Simulation summary

According to r2SCAN meta-GGA, tetragonal Nb5Ge3 has a max. phonon frequency of 320 cm^-1, an average phonon wavenumber of 185 cm^-1, a Debye temperature from the first moment of the phonon density of states of 355 K, a maximum phonon gap width Δω_max of 0 cm^-1, a zero-point vibrational energy of 34.4 meV per atom and a specific heat c_v at 298 K of 0.272 kJ/(kg K).